DFT results

Q: What does r2SCAN give for tetragonal dilithium cyanamide in #139 (-1% biaxial strain parallel to (001))?
A: The harmonic mean of the directional hole effective masses is 1.134 mₑ, the elastic strain energy is 0.687 meV/atom and the average in-plane stress (tensile positive) is -0.723 GPa.

Q: What does r2SCAN give for rhombohedral AuGeAs in #160?
A: The harmonic mean of the directional hole effective masses is 0.216 mₑ.

Task: estimate the SG4 result for tetragonal RbAlTe$_2$ in #140.
Answer: harmonic mean of the directional hole effective masses 0.647 mₑ, shear modulus (VRH average) 12.16 GPa, Hill-averaged Young's modulus 30.04 GPa, C$_{11}$ 31.68 GPa and C$_{12}$ 11.04 GPa

Q: What does PBEsol give for orthorhombic-I ZrO2 in Pbca (+1.6% biaxial strain in the (001) plane, other dimensions held)?
A: The harmonic mean of the directional hole effective masses is 2.112 mₑ, the elastic strain energy is 8.001 meV/atom and the average in-plane stress (tensile positive) is 7.519 GPa.

Task: estimate the r2SCAN+D3(BJ) result for tetragonal Rb$_2$NaTiOF$_5$ in #107.
Answer: harmonic mean of the directional hole effective masses 3.854 mₑ and highest Gamma-point phonon wavenumber of the calculated cell 882.8 cm^-1

Q: What does MGGAC give for trigonal Hf$_2$SnSSe$_5$ in #156 (+1% biaxial strain parallel to (0001))?
A: The harmonic mean of the directional hole effective masses is 0.346 mₑ.

Q: What does r2SCAN give for monoclinic scandium orthoniobate in #12 (remark: doubtful)?
A: The harmonic mean of the directional hole effective masses is 5.706 mₑ.

Task: estimate the r2SCAN result for rhombohedral InGa$_5$AlSb$_7$ in #160 (remark: doubtful: the gap is so narrow that the bands may be inverted).
Answer: harmonic mean of the directional hole effective masses 0.074 mₑ

Q: What does r2SCAN give for rhombohedral RbBiTe$_2$ in #166 (remark: doubtful)?
A: The harmonic mean of the directional hole effective masses is 0.990 mₑ.

Q: What does HSE06+D3(BJ) give for C9H5N in P-1 (at 2 GPa) (remark: doubtful)?
A: The harmonic mean of the directional hole effective masses is 2.675 mₑ.

Task: estimate the r2SCAN result for monoclinic Al$_4$PAsBiSb in #6.
Answer: harmonic mean of the directional hole effective masses 0.187 mₑ

Q: What does PBEsol give for triclinic ordered AgIn$_{0.5}$Al$_{0.5}$SSe in #1?
A: The harmonic mean of the directional hole effective masses is 0.331 mₑ, the shear modulus (VRH average) is 17.14 GPa, the Hill-averaged Young's modulus is 46.98 GPa, the Hill-averaged Poisson ratio is 0.370 and the polycrystalline longitudinal sound velocity is 4.058 km s⁻¹.

Q: What does r2SCAN give for triclinic LaIn$_2$AuO$_6$ in #2 (remark: doubtful)?
A: The harmonic mean of the directional hole effective masses is 1.929 mₑ.

Q: What does PBEsol give for triclinic Na$_4$H$_4$TeS$_3$ in #1?
A: The harmonic mean of the directional hole effective masses is 1.021 mₑ, the shear modulus (VRH average) is 10.80 GPa, the Hill-averaged Young's modulus is 27.96 GPa, the Hill-averaged Poisson ratio is 0.295 and the polycrystalline longitudinal sound velocity is 3.847 km s⁻¹.

Task: estimate the vdW-DF3-opt2 result for hexagonal CsZnAs in #187 (remark: doubtful: the gap is so narrow that the bands may be inverted).
Answer: harmonic mean of the directional hole effective masses 0.141 mₑ

Task: estimate the PBEsol result for monoclinic Sc$_2$SeSF$_2$ in #11 (4/4 superlattice) (remark: doubtful: the gap is so narrow that the bands may be inverted).
Answer: harmonic mean of the directional hole effective masses 0.514 mₑ